## In2MgGeN4 in I-42m
r²SCAN + SOC results
remark: The undoped crystal's own electrons and holes change the coefficient by 10 μV/K or more up to 10¹⁸ per cm³ at 900 K, and the second set's often at heavier doping and lower temperature too. Those values hang on the gap, and on giving electrons and holes the same relaxation time. r2SCAN usually makes a gap too narrow. HSE06 gives these bands a gap of 1.94 eV
conductivity-to-relaxation-time ratio (undoped, a direction, 900 K): 0.0046 ×10¹⁸ per Ω m s
σc/τ (undoped, 900 K): 0.0041 ×10¹⁸ per Ω m s

## CuBi5S8 in C2
HSE06 + SOC results
intrinsic conductivity per unit relaxation time (σ/τ) along the best-conducting principal axis at room temperature: 0.0056 ×10¹⁸ per Ω m s
intrinsic conductivity per unit relaxation time (σ/τ) along the best-conducting principal axis at T = 600 K: 0.39 ×10¹⁸ per Ω m s
intrinsic conductivity per unit relaxation time (σ/τ) along the best-conducting principal axis at T = 900 K: 1.9 ×10¹⁸ per Ω m s
σ/τ (no doping, second principal direction, T = 300 K): 0.0037 ×10¹⁸ per Ω m s
σ/τ (no doping, second principal direction, T = 600 K): 0.25 ×10¹⁸ per Ω m s
σ/τ (no doping, second principal direction, T = 900 K): 1.2 ×10¹⁸ per Ω m s

## Bi6GeTe10 in R-3m
HSE06 + SOC results
conductivity-to-relaxation-time ratio (undoped, a direction, 300 K): 0.57 ×10¹⁸ per Ω m s
conductivity-to-relaxation-time ratio (undoped, a direction, 600 K): 2.5 ×10¹⁸ per Ω m s
conductivity-to-relaxation-time ratio (undoped, a direction, 900 K): 5.7 ×10¹⁸ per Ω m s

## Bi2In2Se5 in P-3m1
HSE06 + SOC results
conductivity-to-relaxation-time ratio (undoped, a direction, 300 K): 76 ×10¹⁸ per Ω m s
conductivity-to-relaxation-time ratio (undoped, a direction, 600 K): 79 ×10¹⁸ per Ω m s
conductivity-to-relaxation-time ratio (undoped, a direction, 900 K): 84 ×10¹⁸ per Ω m s
σc/τ (undoped, 300 K): 23 ×10¹⁸ per Ω m s
σc/τ (undoped, 600 K): 29 ×10¹⁸ per Ω m s
σc/τ (undoped, 900 K): 35 ×10¹⁸ per Ω m s

## YPS in Pnma
r²SCAN + SOC results
remark: The undoped crystal's own electrons and holes change the coefficient by 10 μV/K or more up to 10¹⁹ per cm³ at 600 K and up to 10²⁰ at 900 K, and the second set's often at heavier doping and lower temperature too. Those values, of which some even have their sign reversed, hang on the gap, and on giving electrons and holes the same relaxation time. r2SCAN usually makes a gap too narrow. HSE06 gives these bands a gap of 0.89 eV
σc/τ (undoped, 300 K): 4.1e-05 ×10¹⁸ per Ω m s
σc/τ (undoped, 600 K): 0.012 ×10¹⁸ per Ω m s
σc/τ (undoped, 900 K): 0.095 ×10¹⁸ per Ω m s

## GaCu2BSe4 in I-4
r²SCAN + SOC results
conductivity-to-relaxation-time ratio (undoped, a direction, 900 K): 0.0026 ×10¹⁸ per Ω m s
σc/τ (undoped, 900 K): 0.0026 ×10¹⁸ per Ω m s

## YGaTe3 in Ama2
HSE06 + SOC results
undoped electrical conductivity over relaxation time at 600 K: 0.00093 ×10¹⁸ per Ω m s
undoped electrical conductivity over relaxation time at 900 K: 0.025 ×10¹⁸ per Ω m s

## Cd3Mg2Se5 in I-4m2
r²SCAN + SOC results
undoped electrical conductivity over relaxation time at 900 K: 0.00011 ×10¹⁸ per Ω m s

## Ge2TeSe in R3m
HSE06 + SOC results
conductivity-to-relaxation-time ratio (undoped, a direction, 300 K): 0.011 ×10¹⁸ per Ω m s
conductivity-to-relaxation-time ratio (undoped, a direction, 600 K): 0.51 ×10¹⁸ per Ω m s
conductivity-to-relaxation-time ratio (undoped, a direction, 900 K): 2.3 ×10¹⁸ per Ω m s
σc/τ (undoped, 300 K): 0.0084 ×10¹⁸ per Ω m s
σc/τ (undoped, 600 K): 0.39 ×10¹⁸ per Ω m s
σc/τ (undoped, 900 K): 1.7 ×10¹⁸ per Ω m s

## BiInS in C2/m
r²SCAN + SOC results
remark: The undoped crystal's own electrons and holes change the coefficient by 10 μV/K or more up to 10¹⁹ per cm³ at 600 K and up to 10¹⁹ at 900 K, and the second set's often at heavier doping and lower temperature too. Those values hang on the gap, and on giving electrons and holes the same relaxation time. r2SCAN usually makes a gap too narrow. HSE06 gives these bands a gap of 0.41 eV
intrinsic conductivity per unit relaxation time (σ/τ) along the best-conducting principal axis at room temperature: 0.010 ×10¹⁸ per Ω m s
intrinsic conductivity per unit relaxation time (σ/τ) along the best-conducting principal axis at T = 600 K: 0.55 ×10¹⁸ per Ω m s
intrinsic conductivity per unit relaxation time (σ/τ) along the best-conducting principal axis at T = 900 K: 2.6 ×10¹⁸ per Ω m s
σ/τ (no doping, second principal direction, T = 300 K): 0.0059 ×10¹⁸ per Ω m s
σ/τ (no doping, second principal direction, T = 600 K): 0.30 ×10¹⁸ per Ω m s
σ/τ (no doping, second principal direction, T = 900 K): 1.3 ×10¹⁸ per Ω m s

## C4H6ClCuN10 in P2/c
r²SCAN + SOC results
remark: The undoped crystal's own electrons and holes change the coefficient by 10 μV/K or more up to 10¹⁸ per cm³ at 300 K, up to 10²⁰ at 600 K and up to 10²⁰ at 900 K, and the second set's often at heavier doping and lower temperature too. Those values hang on the gap, and on giving electrons and holes the same relaxation time. r2SCAN usually makes a gap too narrow. HSE06 gives these bands a gap of 1.34 eV; The holes are so heavy that they may hop rather than move in bands, which the calculation assumes
intrinsic conductivity per unit relaxation time (σ/τ) along the best-conducting principal axis at room temperature: 0.0025 ×10¹⁸ per Ω m s
intrinsic conductivity per unit relaxation time (σ/τ) along the best-conducting principal axis at T = 600 K: 0.32 ×10¹⁸ per Ω m s
intrinsic conductivity per unit relaxation time (σ/τ) along the best-conducting principal axis at T = 900 K: 1.5 ×10¹⁸ per Ω m s
σ/τ (no doping, second principal direction, T = 300 K): 0.00042 ×10¹⁸ per Ω m s
σ/τ (no doping, second principal direction, T = 600 K): 0.033 ×10¹⁸ per Ω m s
σ/τ (no doping, second principal direction, T = 900 K): 0.14 ×10¹⁸ per Ω m s

## In2ZnGeN4 in I-42m
HSE06 + SOC results
conductivity-to-relaxation-time ratio (undoped, a direction, 900 K): 0.00064 ×10¹⁸ per Ω m s
σc/τ (undoped, 900 K): 0.00062 ×10¹⁸ per Ω m s

## Ca2AgScTe4 in P2/m
r²SCAN + SOC results
remark: The undoped crystal's own electrons and holes change the coefficient by 10 μV/K or more up to 10¹⁹ per cm³ at 600 K and up to 10²⁰ at 900 K, and the second set's often at heavier doping and lower temperature too. Those values, of which some even have their sign reversed, hang on the gap, and on giving electrons and holes the same relaxation time. r2SCAN usually makes a gap too narrow. HSE06 gives these bands a gap of 0.77 eV
σ/τ (no doping, third principal direction, T = 300 K): 0.00081 ×10¹⁸ per Ω m s
σ/τ (no doping, third principal direction, T = 600 K): 0.047 ×10¹⁸ per Ω m s
σ/τ (no doping, third principal direction, T = 900 K): 0.22 ×10¹⁸ per Ω m s

## GaSiTe in R-3m
HSE06 + SOC results
conductivity-to-relaxation-time ratio (undoped, a direction, 600 K): 0.00014 ×10¹⁸ per Ω m s
conductivity-to-relaxation-time ratio (undoped, a direction, 900 K): 0.0087 ×10¹⁸ per Ω m s
σc/τ (undoped, 600 K): 0.00027 ×10¹⁸ per Ω m s
σc/τ (undoped, 900 K): 0.015 ×10¹⁸ per Ω m s

## Al2SiSe in I-42d
r²SCAN + SOC results
conductivity-to-relaxation-time ratio (undoped, a direction, 900 K): 0.0019 ×10¹⁸ per Ω m s
σc/τ (undoped, 900 K): 0.0017 ×10¹⁸ per Ω m s

## CuYSrTe2S in Cmcm
r²SCAN + SOC results
remark: The undoped crystal's own electrons and holes change the coefficient by 10 μV/K or more up to 10¹⁸ per cm³ at 900 K, and the second set's often at heavier doping and lower temperature too. Those values hang on the gap, and on giving electrons and holes the same relaxation time. r2SCAN usually makes a gap too narrow. HSE06 gives these bands a gap of 1.04 eV
undoped electrical conductivity over relaxation time at 600 K: 0.0038 ×10¹⁸ per Ω m s
undoped electrical conductivity over relaxation time at 900 K: 0.071 ×10¹⁸ per Ω m s

## Ca2Pd3O8 in R-3m
r²SCAN + SOC results
remark: The undoped crystal's own electrons and holes change the coefficient by 10 μV/K or more up to 10¹⁹ per cm³ at 900 K, and the second set's often at heavier doping and lower temperature too. Those values, of which some even have their sign reversed, hang on the gap, and on giving electrons and holes the same relaxation time. r2SCAN usually makes a gap too narrow. HSE06 gives these bands a gap of 2.78 eV; The holes are so heavy that they may hop rather than move in bands, which the calculation assumes
undoped electrical conductivity over relaxation time at 600 K: 0.00014 ×10¹⁸ per Ω m s
undoped electrical conductivity over relaxation time at 900 K: 0.011 ×10¹⁸ per Ω m s

## PdBiSbO6 in P312
HSE06 + SOC results
undoped electrical conductivity over relaxation time at 900 K: 0.00019 ×10¹⁸ per Ω m s

## Hf2SeS3 in P-3m1
HSE06 + SOC results
undoped electrical conductivity over relaxation time at 900 K: 0.0012 ×10¹⁸ per Ω m s

## Y3WB7 in Cmcm
HSE06 + SOC results
undoped electrical conductivity over relaxation time at room temperature: 41 ×10¹⁸ per Ω m s
undoped electrical conductivity over relaxation time at 600 K: 51 ×10¹⁸ per Ω m s
undoped electrical conductivity over relaxation time at 900 K: 61 ×10¹⁸ per Ω m s

## γ-InSe
r²SCAN + SOC results
remark: The undoped crystal's own electrons and holes change the coefficient by 10 μV/K or more up to 10¹⁸ per cm³ at 900 K, and the second set's often at heavier doping and lower temperature too. Those values hang on the gap, and on giving electrons and holes the same relaxation time. r2SCAN usually makes a gap too narrow. HSE06 gives these bands a gap of 1.13 eV
undoped electrical conductivity over relaxation time at 600 K: 0.0012 ×10¹⁸ per Ω m s
undoped electrical conductivity over relaxation time at 900 K: 0.029 ×10¹⁸ per Ω m s

## Ag2GeTe2Se in Cmc2_1
HSE06 + SOC results
σc/τ (undoped, 300 K): 0.00013 ×10¹⁸ per Ω m s
σc/τ (undoped, 600 K): 0.052 ×10¹⁸ per Ω m s
σc/τ (undoped, 900 K): 0.40 ×10¹⁸ per Ω m s

## Nb3YS6 in P6_3/mcm
r²SCAN + SOC results
remark: The undoped crystal's own electrons and holes change the coefficient by 10 μV/K or more up to 10¹⁸ per cm³ at 600 K and up to 10¹⁹ at 900 K, and the second set's often at heavier doping and lower temperature too. Those values hang on the gap, and on giving electrons and holes the same relaxation time. r2SCAN usually makes a gap too narrow. HSE06 gives these bands a gap of 0.85 eV
conductivity-to-relaxation-time ratio (undoped, a direction, 300 K): 6.9e-05 ×10¹⁸ per Ω m s
conductivity-to-relaxation-time ratio (undoped, a direction, 600 K): 0.029 ×10¹⁸ per Ω m s
conductivity-to-relaxation-time ratio (undoped, a direction, 900 K): 0.29 ×10¹⁸ per Ω m s
σc/τ (undoped, 300 K): 0.00010 ×10¹⁸ per Ω m s
σc/τ (undoped, 600 K): 0.040 ×10¹⁸ per Ω m s
σc/τ (undoped, 900 K): 0.35 ×10¹⁸ per Ω m s

## ScCuOSe in P4/nmm
r²SCAN + SOC results
undoped electrical conductivity over relaxation time at 900 K: 0.0033 ×10¹⁸ per Ω m s

## RhLaC2 in P4_1
r²SCAN + SOC results
remark: The undoped crystal's own electrons and holes change the coefficient by 10 μV/K or more up to 10²⁰ per cm³ at 300 K, up to 10²⁰ at 600 K and up to 10²¹ at 900 K, and the second set's often at heavier doping and lower temperature too. Those values hang on the gap, and on giving electrons and holes the same relaxation time. r2SCAN can close a real gap. HSE06 gives these bands a gap of 0.19 eV
undoped electrical conductivity over relaxation time at room temperature: 3.5 ×10¹⁸ per Ω m s
undoped electrical conductivity over relaxation time at 600 K: 9.2 ×10¹⁸ per Ω m s
undoped electrical conductivity over relaxation time at 900 K: 16 ×10¹⁸ per Ω m s

## Nb2O3 in C2/c
r²SCAN + SOC results
remark: The undoped crystal's own electrons and holes change the coefficient by 10 μV/K or more up to 10²¹ per cm³ at 300 K, up to 10²¹ at 600 K and up to 10²¹ at 900 K, and the second set's often at heavier doping and lower temperature too. Those values, of which some even have their sign reversed, hang on the overlap, and on giving electrons and holes the same relaxation time. r2SCAN can close a real gap. HSE06 gives these bands no gap
σ/τ (no doping, third principal direction, T = 300 K): 36 ×10¹⁸ per Ω m s
σ/τ (no doping, third principal direction, T = 600 K): 35 ×10¹⁸ per Ω m s
σ/τ (no doping, third principal direction, T = 900 K): 34 ×10¹⁸ per Ω m s

## InAgS2 in Pna2_1
r²SCAN + SOC results
remark: The undoped crystal's own electrons and holes change the coefficient by 10 μV/K or more up to 10¹⁸ per cm³ at 900 K, and the second set's often at heavier doping and lower temperature too. Those values hang on the gap, and on giving electrons and holes the same relaxation time. r2SCAN usually makes a gap too narrow. HSE06 gives these bands a gap of 1.61 eV
conductivity-to-relaxation-time ratio (undoped, a direction, 600 K): 0.00049 ×10¹⁸ per Ω m s
conductivity-to-relaxation-time ratio (undoped, a direction, 900 K): 0.020 ×10¹⁸ per Ω m s
σbb/τ at zero doping and T = 600 K: 0.00044 ×10¹⁸ per Ω m s
σbb/τ at zero doping and T = 900 K: 0.019 ×10¹⁸ per Ω m s
σc/τ (undoped, 600 K): 0.00051 ×10¹⁸ per Ω m s
σc/τ (undoped, 900 K): 0.022 ×10¹⁸ per Ω m s

## Ba3Te2Se in P-3m1
r²SCAN + SOC results
conductivity-to-relaxation-time ratio (undoped, a direction, 900 K): 0.00017 ×10¹⁸ per Ω m s
σc/τ (undoped, 900 K): 0.00015 ×10¹⁸ per Ω m s

## Zn4Se3S in R3m
r²SCAN + SOC results
conductivity-to-relaxation-time ratio (undoped, a direction, 900 K): 5.8e-05 ×10¹⁸ per Ω m s
σc/τ (undoped, 900 K): 4.9e-05 ×10¹⁸ per Ω m s

## sylvanite (AuAgTe4)
r²SCAN + SOC results
remark: The undoped crystal's own electrons and holes change the coefficient by 10 μV/K or more up to 10²⁰ per cm³ at 300 K, up to 10²⁰ at 600 K and up to 10²⁰ at 900 K, and the second set's often at heavier doping and lower temperature too. Those values, of which some even have their sign reversed, hang on the overlap, and on giving electrons and holes the same relaxation time. r2SCAN can close a real gap. HSE06 gives these bands a gap of 0.05 eV
σ/τ (no doping, third principal direction, T = 300 K): 3.2 ×10¹⁸ per Ω m s
σ/τ (no doping, third principal direction, T = 600 K): 6.0 ×10¹⁸ per Ω m s
σ/τ (no doping, third principal direction, T = 900 K): 11 ×10¹⁸ per Ω m s

## Cd4MgSe5 in R3m
HSE06 + SOC results
undoped electrical conductivity over relaxation time at 900 K: 0.00015 ×10¹⁸ per Ω m s

## NdSeF in P4/nmm
DFT-HSE06 results
undoped electrical conductivity over relaxation time at 900 K: 0.00016 ×10¹⁸ per Ω m s